First-principles data

Ag3 Au1 Te2 (space group P-1) was studied in r²SCAN+rVV10, where its single-crystal elastic constant C11 equals 88.4 GPa, its single-crystal elastic constant C12 equals 51.3 GPa, its single-crystal elastic constant C13 equals 38.1 GPa, its single-crystal elastic constant C22 equals 54.5 GPa, its single-crystal elastic constant C23 equals 14.4 GPa and its single-crystal elastic constant C33 equals 53.1 GPa. Within DFT-r2SCAN, Y2Ti2O7 (space group Cmc21) is found to have a single-crystal elastic constant C44 of 21.5 GPa, a single-crystal elastic constant C55 of 103 GPa and a single-crystal elastic constant C66 of 64.9 GPa. Within DFT-r2SCAN, Sr4LaMg5 (space group P4/mmm) is found to have a single-crystal elastic constant C11 of 31.1 GPa, a single-crystal elastic constant C12 of 18.7 GPa, a single-crystal elastic constant C13 of 17.7 GPa, a single-crystal elastic constant C33 of 29.9 GPa, a single-crystal elastic constant C44 of 22.0 GPa and a single-crystal elastic constant C66 of 22.4 GPa. F4 Mg1 Mn1 (space group C2/c) was studied in r²SCAN+U, where its single-crystal elastic constant C11 equals 141 GPa, its single-crystal elastic constant C12 equals 39.8 GPa, its single-crystal elastic constant C13 equals 86.6 GPa, its single-crystal elastic constant C22 equals 116 GPa, its single-crystal elastic constant C23 equals 71.5 GPa and its single-crystal elastic constant C33 equals 165 GPa. Within r²SCAN+U, Ni2PdF6 (space group P42/mnm) is found to have a single-crystal elastic constant C11 of 125 GPa, a single-crystal elastic constant C12 of 114 GPa, a single-crystal elastic constant C13 of 92.0 GPa, a single-crystal elastic constant C33 of 201 GPa, a single-crystal elastic constant C44 of 31.0 GPa and a single-crystal elastic constant C66 of 95.0 GPa. Bi1 Ca1 Mn2 O6 (space group Pmn2_1) was studied in r²SCAN+U, where its single-crystal elastic constant C55 equals 92.4 GPa and its single-crystal elastic constant C66 equals 104 GPa. Cl1 O4 Tm1 W1 (space group P-1) was studied in DFT-r2SCAN, where its single-crystal elastic constant C44 equals 32.0 GPa, its single-crystal elastic constant C55 equals 23.9 GPa, its single-crystal elastic constant C66 equals 44.9 GPa, its single-crystal elastic constant C14 equals -4.0 GPa, its single-crystal elastic constant C15 equals -6.7 GPa and its single-crystal elastic constant C16 equals 16.8 GPa. AgCu2PS4 (space group I-42m) was studied in DFT-r2SCAN, where its single-crystal elastic constant C11 equals 105 GPa, its single-crystal elastic constant C12 equals 70.9 GPa, its single-crystal elastic constant C13 equals 65.9 GPa, its single-crystal elastic constant C33 equals 93.3 GPa, its single-crystal elastic constant C44 equals 30.8 GPa and its single-crystal elastic constant C66 equals 40.9 GPa. F6 O2 Rh1 (space group P-1) was studied in r²SCAN+rVV10, where its single-crystal elastic constant C11 equals 30.7 GPa, its single-crystal elastic constant C12 equals 8.6 GPa, its single-crystal elastic constant C13 equals 8.1 GPa, its single-crystal elastic constant C22 equals 29.6 GPa and its single-crystal elastic constant C33 equals 32.2 GPa. Within DFT-r2SCAN, sulvanite-type Cu3VSe4 is found to have a single-crystal elastic constant C11 of 79.3 GPa, a single-crystal elastic constant C12 of 19.8 GPa and a single-crystal elastic constant C44 of 20.0 GPa. Within DFT-r2SCAN, Ag2SiAs2 (space group I-42d) is found to have a single-crystal elastic constant C11 of 133 GPa, a single-crystal elastic constant C12 of 36.3 GPa, a single-crystal elastic constant C13 of 61.0 GPa, a single-crystal elastic constant C33 of 118 GPa, a single-crystal elastic constant C44 of 25.4 GPa and a single-crystal elastic constant C66 of 18.7 GPa. Within DFT-r2SCAN, Cu1 La2 O6 Zn1 (space group R-3) is found to have a single-crystal elastic constant C11 of 220 GPa, a single-crystal elastic constant C12 of 137 GPa, a single-crystal elastic constant C33 of 262 GPa and a single-crystal elastic constant C44 of 64.5 GPa. Within r²SCAN+rVV10, Ba1 Sn5 Te6 (space group C2/m) is found to have a single-crystal elastic constant C11 of 71.4 GPa, a single-crystal elastic constant C12 of 18.8 GPa, a single-crystal elastic constant C13 of 31.8 GPa, a single-crystal elastic constant C22 of 71.5 GPa, a single-crystal elastic constant C23 of 33.8 GPa and a single-crystal elastic constant C33 of 57.0 GPa. Within DFT-r2SCAN, Al1 In1 Ir1 O6 (space group P-31c) is found to have a single-crystal elastic constant C11 of 345 GPa, a single-crystal elastic constant C12 of 144 GPa, a single-crystal elastic constant C13 of 125 GPa, a single-crystal elastic constant C33 of 217 GPa, a single-crystal elastic constant C44 of 83.1 GPa and a single-crystal elastic constant C15 of 2.1 GPa. Within DFT-r2SCAN, Ag1 Co2 Se4 (space group Fd-3m) is found to have a single-crystal elastic constant C11 of 122 GPa, a single-crystal elastic constant C12 of 77.5 GPa and a single-crystal elastic constant C44 of 25.2 GPa. B2 C1 Lu1 (space group Pbam) was studied in DFT-r2SCAN, where its single-crystal elastic constant C44 equals 141 GPa, its single-crystal elastic constant C55 equals 120 GPa and its single-crystal elastic constant C66 equals 183 GPa.